Calculated properties

compound  space group  method  Drude plasma frequency [eV]  r.m.s. Fermi speed [×10⁵ m/s]  ρ_0 × λ [×10⁻¹⁶ Ω m²]  lowest Drude plasma frequency [eV]  ħω_p (max) [eV]  ρλ product along the best axis [×10⁻¹⁶ Ω m²]
monoclinic La4BiPS2  No. 10  r2SCAN+rVV10  3.20  5.19  26.1  2.95  3.48  22.5
tetragonal TiNbCuAu  No. 99  DFT-r2SCAN  3.16  3.23  17.3  1.87  3.63  13.0